NaCaPd2Si in C2, No. 5
functional: DFT-LDA
compression modulus: 65 GPa